Y3RhPd2Sn3 (space group P-62m) by r2SCAN -> shear modulus 42.6 GPa, Young's modulus 113 GPa, Poisson ratio 0.32, density 8.09 g/cm³, hydrostatic bulk modulus 106 GPa, universal anisotropy index 1.8
C28H32O4S2 (space group P-1, triclinic) by r2SCAN+rVV10 -> bulk over shear modulus 2.07, longitudinal sound speed 3.71 km/s, transverse sound speed 2.01 km/s, mean sound speed 2.24 km/s, Debye temperature 321 K, minimum lattice thermal conductivity 0.99 W/(m K)
BaCuPuSe3 (space group Cmcm, orthorhombic) by r2SCAN+rVV10 -> magnetic moment 0.00 μB per atom
Ta2MnAu9 (space group P4/mmm, tetragonal) by PET-OMat-S (machine-learned potential) -> formation energy 0.14 eV per atom
In3Sn4Bi (space group Pmn21) by r2SCAN -> states at Fermi level with spin-orbit coupling 0.46 per eV per atom
ZnAl2B2ON4 (space group P2_1, monoclinic) by r2SCAN -> calculated band gap 1.77 eV
MgAuAl (space group P-62m) by r2SCAN -> absorption of a small sphere in water (400 to 700 nm) 16 μm²/μm³, absorption of a small sphere in water (700 to 1350 nm) 2.3 μm²/μm³
CdZn(NH2)F3(0 1 2) (space group P2_1, monoclinic) by r2SCAN -> surface energy 0.32 J/m²
RbTlBe2F8 (space group C2/m, monoclinic) by r2SCAN -> electron effective mass 1.60 electron masses
cubic yttrium sesquioxide (space group Ia-3, cubic), Al_Y–Hf_Y complex by r2SCAN -> lowest energy found relative to the nearest pair (charge +1, 5.31 Å apart) 0.19 eV, lowest energy found relative to the nearest pair (charge +1, 5.35 Å apart) 0.13 eV
InGeSe(0001) (space group R-3m, rhombohedral), Se-terminated, with In beneath, from the bulk band edges by r2SCAN+rVV10 -> surface ionization energy 5.23 eV
CrB-type nickel monoboride by vdW-DF2 -> formation energy -0.04 eV per atom; vs experiment: formation enthalpy -46.4 kJ/mol (orthorhombic, 298 K)
P4/nmm InBi(001) on Pna21 ZnSiN2(100) by r2SCAN+rVV10 -> shortest distance across 2.37 Å, interface dipole -0.58 eV
MgTiIrAl (space group F-43m, cubic) by PBEsol -> shear modulus (Hill average) 76.73 GPa, Young's modulus (Hill average) 198.4 GPa, elastic constant C11 209.8 GPa, elastic constant C12 134.2 GPa, elastic constant C44 122.8 GPa
FeCo3Si2 (space group C2/m), at 10 GPa by HSE12s -> calculated band gap 0.00 eV
PtCuZn4 (space group C2/m, monoclinic) by r2SCAN -> states at Fermi level with spin-orbit coupling 0.28 per eV per atom, cohesive energy with spin-orbit coupling 2.75 eV/atom